When Zr2TaIr3 in Immm is calculated with r²SCAN, the modulus of elasticity in shear is 81.0 GPa, the elastic modulus is 217 GPa, the negative ratio of transverse to axial strain is 0.34, the D_calc is 14.6 g/cm3, the K is 222 GPa and the A^U is 0.61.
When Cl8K3Na3V in R-3m is calculated with r²SCAN+U+rVV10, the K 3p orbital occupancy per atom is 6.0, the K 3p-band center vs. VBM (occupied states) is -13.36 eV, the V 3d orbital occupancy per atom is 3.6, the V 3d-band center vs. VBM (occupied states) is -0.73 eV, the Cl 3p orbital occupancy per atom is 5.7 and the Cl 3p-band center vs. VBM (occupied states) is -3.22 eV.
When SrCu2O3 in Cmmm (at 300 K) is calculated with r²SCAN, the median speed of heat-carrying phonons along the lowest-κ direction is 2.0 km/s and the median τ of heat-carrying phonons along the direction of lowest κ is 6.9 ps.
We ran r²SCAN+rVV10 on tetragonal Sn (100) deposited on B27-TiB (001), coincidence cell 2 and found that its W_sep is 2.86 J/m², its minimum interfacial distance is 2.44 Å and its Φ(Sn) − Φ(TiB) is 0.239 eV.